Calculated properties

1. Ga3Ba (space group No. 194): r²SCAN unit cell volume (Z = 2) 209.0 Å³
2. Ga6La12C (space group No. 148): r²SCAN unit cell volume (hexagonal axes, 57 atoms) 1760 Å³
3. TiZr6Sb2 (space group No. 189): r²SCAN unit cell volume (Z = 1) 201.5 Å³
4. SiGa (space group I-4m2): PBE unit cell volume (4 atoms) 68.90 Å³, volume per atom 17.23 Å³
5. SnHfSr2O6 (space group No. 87): optB88-vdW unit cell volume 277.1 Å³, number of formula units Z 2
6. Ta2AuAg (space group Pmmm): WC unit cell volume (4 atoms) 68.37 Å³
7. Cd2AsH (space group P4/mmm): PET-OMAD-S (machine-learned potential) unit cell volume (4 atoms) 71.20 Å³, volume per atom 17.80 Å³
8. Ir2TiCaGe (space group No. 119): HISS unit cell volume (10 atoms) 182.1 Å³, volume per atom 18.21 Å³
9. HgS (space group No. 31): CHGNet 0.3.0 (machine-learned potential) unit cell volume 320.5 Å³, number of formula units Z 6
10. C7H6N4Se (space group No. 2): r2SCAN+D3(BJ) unit cell volume 392.6 Å³, number of formula units Z 2
11. PbGe5C2 (space group No. 156): rev-vdW-DF2 unit cell volume 302.5 Å³, number of atoms in the cell 16, volume per atom 18.91 Å³
12. NaTh3 (space group Pm-3m): PBEsol unit cell volume 121.0 Å³, number of formula units Z 1